{"compound": "Pu₃HgTl₂O₁₂", "space_group": "P1̄", "method": "r2SCAN+U", "total ms (with SOC) [μB per formula unit]": 1.87}
{"compound": "Sn₃AgCe₅", "space_group": "P6₃/mcm", "method": "r²SCAN", "total ms (with SOC) [μB per formula unit]": 6.95}
{"compound": "Fe₅Ta₃B₂", "space_group": "P4/mbm", "method": "r²SCAN", "total ms (with SOC) [μB per formula unit]": 0.40}
{"compound": "Np₄LaO₁₂", "space_group": "C2/m", "method": "r²SCAN", "total ms (with SOC) [μB per formula unit]": 6.52}
{"compound": "AuV₄C₂As", "space_group": "P6̄m2", "method": "r²SCAN", "total ms (with SOC) [μB per formula unit]": 0.35}
{"compound": "τ-boride Sn₂Ni₂₁B₆", "method": "r²SCAN", "total ms (with SOC) [μB per formula unit]": 1.70}
{"compound": "PtCa₅", "space_group": "C2/m", "method": "r²SCAN", "total ms (with SOC) [μB per formula unit]": 0.01}
{"compound": "Pu₄Ba₃O₁₂", "space_group": "Im3̄", "method": "r²SCAN", "total ms (with SOC) [μB per formula unit]": 0.11}
{"compound": "RbSrOs2O8", "space_group": "C2/m", "method": "r²SCAN", "total ms (with SOC) [μB per formula unit]": 0.99}